1. triclinic TiAgCl6 in P-1: SevenNet-l3i5 (machine-learned potential) conventional cell volume (8 atoms) 223.2 Å³
2. monoclinic RhSbO4 in P2_1/c: DFT-r2SCAN volume of the conventional unit cell (12 atoms) 134.2 Å³, volume per atom 11.18 Å³
3. monoclinic MgCdSnS3 in Cm: PET-OMat-S (machine-learned potential) cell volume V (Z = 2) 255.7 Å³
4. CuO in I4/m: DFT-r2SCAN volume of the unit cell 180.3 Å³, number of formula units Z 8
5. rhombohedral SnI3 in R-3: r²SCAN+D3(BJ) unit cell volume (hexagonal axes) 1157 Å³, number of formula units Z 6
6. trigonal SrSn2Sb2As4 in P-3m1: DFT-PBEsol unit cell volume (Z = 1) 235.1 Å³
7. orthorhombic MgY2O4 in Imma: DFT-r2SCAN conventional cell volume (Z = 4) 391.4 Å³
8. orthorhombic Fe3Co5 in Cmmm: DFT-r2SCAN unit cell volume (Z = 2) 180.8 Å³